DFT results

Fe₉Rh₇ [Pm3̄m] by r2SCAN → shear modulus 95.9 GPa, Young's modulus 250 GPa, Poisson ratio 0.30, density 9.59 g/cm³, hydrostatic bulk modulus 210 GPa, universal anisotropy index 0.37